* Ag₂S in Cmcm: HSE06 hybrid DFT unit-cell volume (Z = 4) 269.3 Å³, volume per atom 22.44 Å³
* AlNbO₇Sc₂ in Cm: r2SCAN meta-GGA unit-cell volume 286.9 Å³, number of formula units Z 2
* Br₃ClIn₂Pd in Amm2: vdW-DF3-opt1 unit-cell volume 435.4 Å³, number of formula units Z 2
* rock-salt MgS: PET-OMAD-S (machine-learned potential) unit-cell volume (Z = 4) 138.8 Å³
* AlInO₂ in R3̄m: r2SCAN meta-GGA unit-cell volume (hexagonal axes) 140.5 Å³, number of formula units Z 3, volume per atom 11.71 Å³
* Bi₂CHf₂K₂ in I4/mmm: DFT-LDA unit-cell volume (14 atoms) 359.5 Å³
* SrAg5 in F-43m: r2SCAN meta-GGA unit-cell volume (Z = 4) 500.8 Å³
* sulvanite-type Cu3TaS4 in P-43m: DFT (PBE) unit-cell volume (8 atoms) 171.2 Å³, volume per atom 21.41 Å³
* GeHf₃O₈ in Amm2: MACE-MPA-0 (machine-learned potential) unit-cell volume 575.2 Å³, number of formula units Z 4
* HfS in I41md: optB86b-vdW unit-cell volume 135.7 Å³, number of formula units Z 4
* PSY₂ in R3̄m: r2SCAN meta-GGA unit-cell volume (hexagonal axes) 265.0 Å³, number of atoms in the cell 12
* MoW in P2₁/m: r2SCAN meta-GGA unit-cell volume 63.12 Å³, number of formula units Z 2
* AuLiSb in P4/nmm: DFT (PBEsol) unit-cell volume (Z = 2) 131.3 Å³, volume per atom 21.88 Å³
* AsIn₂P in P4̄m2: DFT-LDA unit-cell volume 104.4 Å³, number of formula units Z 1
* AlGaN₂ in P3m1: SCAN unit-cell volume 43.52 Å³, number of formula units Z 1, volume per atom 10.88 Å³
* BLiO₄Si in I4̄: r²SCAN+rVV10 unit-cell volume 130.1 Å³, number of atoms in the cell 14, volume per atom 9.290 Å³
* Al₂AsSb in P3m1: PET-OMAD-S (machine-learned potential) unit-cell volume 103.6 Å³, number of formula units Z 1, volume per atom 25.91 Å³
* AgScSe2 in P42/m: r2SCAN meta-GGA unit-cell volume (Z = 2) 250.4 Å³
* CdMg₂S₂Te₃Zn₂ in Cm: PET-OMAD-S+D3(BJ) (machine-learned potential) unit-cell volume 520.0 Å³, number of atoms in the cell 20
* CN₃NbZr₃ in Amm2: PET-MAD-S 1.6 (machine-learned potential) unit-cell volume 192.6 Å³, number of atoms in the cell 16, volume per atom 12.04 Å³
* PtSiSb in Pbca: HSE06+D3 unit-cell volume (Z = 8) 442.1 Å³, volume per atom 18.42 Å³
* AgIr₂Ru₃ in P3m1: MACE-MPA-0 (machine-learned potential) unit-cell volume (6 atoms) 87.57 Å³, volume per atom 14.60 Å³
* MgO₆ScV₂ in P1: r²SCAN+U unit-cell volume (10 atoms) 103.4 Å³
* WZr₈ in I4/mmm: HSEsol unit-cell volume 389.8 Å³, number of formula units Z 2